First-principles data

Task: estimate the r2SCAN meta-GGA result for the (001) Na2 O5 Te2 surface (#15) (O termination above Te, Na, 2 O, O, Te, Na, 2 O, Na, Te, O, 2 O, Na, Te, O and TeO, from the bulk band edges).
Answer: valence band maximum below the vacuum level 5.49 eV